Q: What does hybrid DFT (HSE06) give for Sn substituting for In (Sn(In)) in In3GaP4 (P-43m, #215)?
A: The transition level ε(1+/0) measured from the VBM is 1.57 eV and the transition level ε(1+/0) measured down from the CBM is 0.00 eV.

Q: What does r2SCAN with HSE06 band edges give for Al substituting for Si (Al(Si)) in AgGaSiS4 (I-4, #82) (remark: further charges may be stable)?
A: The transition level ε(0/1-) measured from the VBM is 0.66 eV and the transition level ε(0/1-) measured down from the CBM is 2.90 eV.

Task: estimate the hybrid DFT (HSE06) result for Al substituting for Mg (Al(Mg)) in wurtzite-derived Mg2SbN3 (Cmc21, #36).
Answer: transition level ε(1+/0) measured from the VBM 2.66 eV and transition level ε(1+/0) measured down from the CBM 0.04 eV

Q: What does hybrid DFT (HSE06) give for Zr on Sc's site in Sc3GaTe6 (Cmc21) (site 4a at 0 0.09 0) (remark: further charges may be stable)?
A: The transition level ε(1+/0) measured from the VBM is 1.03 eV and the transition level ε(1+/0) measured down from the CBM is 0.03 eV.

Task: estimate the DFT (r2SCAN) result for Ba substituting for Ti (Ba(Ti)) in O0.6667Ti0.3333 glass (averaged over sites) (remark: the same calculation in HSE06 failed its lab check; a learned potential made the glass).
Answer: transition level ε(0/1-) measured from the VBM 1.65 eV, transition level ε(1-/2-) measured from the VBM 0.51 eV and transition level ε(0/2-) measured from the VBM 1.08 eV

Task: estimate the hybrid DFT (HSE06) result for an As vacancy (V(As)) in Ti2Ir2BiAs (Pm, #6) (1b (0.62, 0.5, 0.39)) (remark: further charges may be stable).
Answer: transition level ε(1+/0) measured from the VBM 0.44 eV, transition level ε(1+/0) measured down from the CBM 0.80 eV, transition level ε(0/1-) measured from the VBM 0.56 eV, transition level ε(0/1-) measured down from the CBM 0.68 eV, transition level ε(1-/2-) measured from the VBM 0.90 eV and transition level ε(1-/2-) measured down from the CBM 0.34 eV

Q: What does r2SCAN with HSE06 band edges give for a U vacancy (V(U)) in Li4UO5 (I4/m, #87)?
A: The transition level ε(1-/2-) measured from the VBM is 2.40 eV, the transition level ε(1-/2-) measured down from the CBM is 1.63 eV, the transition level ε(2-/3-) measured from the VBM is 2.69 eV, the transition level ε(2-/3-) measured down from the CBM is 1.35 eV, the transition level ε(3-/4-) measured from the VBM is 3.18 eV and the transition level ε(3-/4-) measured down from the CBM is 0.85 eV.

Q: What does r2SCAN with HSE06 band edges give for W substituting for Nb (W(Nb)) in Sc11Nb3O24 (P1, #1) (Wyckoff position 1a (0.51, 0.32, 0.65)) (remark: further charges may be stable)?
A: The transition level ε(1+/0) measured from the VBM is 3.55 eV.

Task: estimate the hybrid DFT (HSE06) result for interstitial C in amorphous LaAlO3 (mean over sites) (remark: this method failed its lab check; a learned potential made the glass; often metastable).
Answer: transition level ε(1+/0) measured from the VBM 3.66 eV and transition level ε(1+/0) measured down from the CBM 1.61 eV

Q: What does r2SCAN+rVV10 with HSE06 band edges give for Sr substituting for Ag (Sr(Ag)) in TlAgTe (Pnma, #62)?
A: The transition level ε(1+/0) measured from the VBM is 1.08 eV and the transition level ε(1+/0) measured down from the CBM is 0.00 eV.

Task: estimate the PBE0 result for La vacancy in hexagonal La2O3 (P-3m1) (remark: the host may rearrange around v_La(0); the host may rearrange around v_La(-1)).
Answer: transition level ε(0/1-) measured from the VBM 1.46 eV

Q: What does DFT (r2SCAN) give for Ti substituting for Hf (Ti(Hf)) in O0.6364La0.1818Hf0.1818 glass (averaged over sites) (remark: the same calculation in HSE06 failed its lab check; a learned potential made the glass)?
A: The transition level ε(1+/0) measured from the VBM is 0.08 eV, the transition level ε(0/1-) measured from the VBM is 3.43 eV and the transition level ε(1-/2-) measured from the VBM is 4.17 eV.

Task: estimate the hybrid DFT (HSE06) result for Mg substituting for Cu (Mg(Cu)) in Cu2CdSnTeSe3 (Cm, #8).
Answer: transition level ε(1+/0) measured from the VBM 0.60 eV and transition level ε(1+/0) measured down from the CBM 0.00 eV

Task: estimate the r2SCAN+rVV10 with HSE06 band edges result for Pr substituting for Cd (Pr(Cd)) in CdIn2GeAs4 (I-42m, #121) (remark: 4f levels left out).
Answer: transition level ε(1+/0) measured from the VBM 0.46 eV and transition level ε(1+/0) measured down from the CBM 0.00 eV

Q: What does DFT (r2SCAN) give for Al on Sn's site next to N on O's site in rutile SnO2 (P42/mnm) (remark: Al_Sn–N_O(+3) has rearranged away from the named sites)?
A: The transition level ε(4+/3+) measured from the VBM is 0.30 eV and the transition level ε(3+/1-) measured from the VBM is 0.75 eV.

Task: estimate the DFT (r2SCAN) result for a N vacancy adjacent to S substituting for N (V(N)–S(N)) in BN (F-43m, #216) (remark: S_N–v_N can rearrange into a lower defect; at or just beyond a band edge in HSE06).
Answer: transition level ε(3+/2+) measured from the VBM -0.73 eV